Computed values

crystal & symmetry & method & V/N [A^3/atom] \\
\hline
V4Mo3Ir & No. 123 & r²SCAN & 14.1 \\